When CdSO₄ (Cmcm) is calculated with PBE0, the theoretical widest gap near the Fermi level is 5.772 eV and the theoretical gap between filled and empty levels is 5.772 eV.

When CuK₂RbF₆ (P2₁/c) is calculated with r²SCAN, the magnetic moment is 0.0 μB/atom.

We ran r²SCAN with HSE06 band edges on O_Sb in Ga₈SbAs₇ (F4̄3m) (in the growth that favours it most) and found that its formation energy with Fermi level at valence band top (charge +1) is 1.38 eV and its formation energy with Fermi level at valence band top (charge -1) is 2.66 eV.

When Cs₂P₂S₆ (Immm) (at 300 K) is calculated with r²SCAN+rVV10, the lattice thermal conductivity (a) is 1.1 W/(m K), the lattice thermal conductivity (b) is 0.52 W/(m K) and the lattice thermal conductivity (c) is 0.75 W/(m K).

When valence-band holes in Cd₃O₂S (Cc) is calculated with HSE06 + spin-orbit coupling, the Seebeck coefficient at 900 K (doping 1e+18 per cm³) is 717 μV/K, the Seebeck coefficient at 900 K (doping 1e+19 per cm³) is 554 μV/K, the Seebeck coefficient at 900 K (doping 1e+20 per cm³) is 359 μV/K and the Seebeck coefficient at 900 K (doping 1e+21 per cm³) is 183 μV/K.

When Mg on Al's site next to a vacancy of Al in theta-Al2O3 (C2/m) is calculated with HSE (remark: Mg_Al–v_Al(-3) may not be converged; Mg_Al–v_Al can rearrange into a lower defect), the transition level above valence band (-2/-3) is 2.16 eV and the transition level below conduction band (-2/-3) is 4.41 eV.

When MoTi₂ (Pnma) is calculated with r²SCAN, the nearest neighbours (Ti–Mo) is 2.71 Å.

When AlBeMgAgTe₄ (P3m1) is calculated with r²SCAN+rVV10, the density is 5.10 g/cm³, the energy above competing phases is 174 meV/atom and the cohesive energy is 3.23 eV/atom.

When Ni₄Co₂Sc (I4/mmm) is calculated with r²SCAN, the magnetic moment is 0.8 μB/atom.

We ran GGA-PBEsol on Ag₂CaS₂ (P3̄m1) (at 20 GPa) and found that its theoretical smallest direct gap is 1.051 eV.

When Si_Ga (site 1 of 3) in Ga₃In₃P₅As (Pm) (1 in 6) is calculated with HSE, the theoretical widest gap near the Fermi level is 0.766 eV and the theoretical gap between filled and empty levels is 0.000 eV.

When CuPdCa₄ (C2/c) is calculated with r²SCAN, the field gradient Vzz (Pd) is -6.87 ×10²¹ V/m², the field gradient's asymmetry (Pd) is 0.65, the quadrupole coupling size (Pd) is 110 MHz, the highest NQR line (Pd) is 30.7 MHz, the field gradient Vzz (Cu) is 1.98 ×10²¹ V/m² and the field gradient's asymmetry (Cu) is 0.13.